Calculated properties

We ran DFT-r2SCAN on Sc2Pd3Ag3 (No. 194) and found that its unscreened intraband plasma energy is 2.62 eV, its lowest principal unscreened plasma frequency is 2.48 eV, its lowest plasmon frequency is 9.52 eV, its solar absorptivity of the opaque material is 42 %, its T_vis of a 10 nm film is 17 % and its spectral extent of optical hyperbolicity is 0.00 eV.
When V2RhIr5 (No. 38) is calculated with DFT-r2SCAN, the N(E_F) including spin-orbit coupling is 0.39 per eV per atom and the E_coh with spin-orbit coupling is 6.34 eV/atom.
When SrZn3In (I4mm) is calculated with DFT-r2SCAN, the absorptive part of the interband relative permittivity at 3 eV is 9.9 and the absorptive part of the interband relative permittivity at 5 eV is 3.9.
We ran DFT-r2SCAN on LaYO4 (P1) (+4.5% biaxial strain in the (010) plane, other dimensions held) and found that its lowest optical phonon frequency at Γ (imaginary shown as negative) is 93.27 cm-1, its direction-averaged optical dielectric constant is 3.869 and its static refractive index n(0) averaged over directions is 1.967.
When C4H8N10O2 (P-1) is calculated with r2SCAN+rVV10 shifted to the HSE06 gap, the refractive index extrapolated to infinite wavelength is 1.80, the clamped-ion dielectric permittivity ε(∞) is 3.25, the n(589 nm) is 1.88, the birefringence in the long-wavelength limit is 0.582, the Δn at 589 nm is 0.731 and the photon energy at which the direct absorption coefficient reaches 1 μm⁻¹ is 3.20 eV.
When Bi in dilute solid solution in Zr3Si2 (No. 127) is calculated with DFT-PBEsol, the ΔH_sol(Bi) is 0.04 eV, the Bi solution enthalpy at saturation is 0.93 eV and the change in supercell volume due to one Bi atom is 13.1 Å^3.
When Ti2RuAl3 (P63/mmc) is calculated with DFT-r2SCAN, the average Bader volume of Ti is 12.2 Å^3, the average Bader volume of Ru is 32.8 Å^3 and the average Bader volume of Al is 11.8 Å^3.
When MoPt6Au (No. 123) is calculated with DFT-r2SCAN, the N(E_F) including spin-orbit coupling is 0.82 per eV per atom.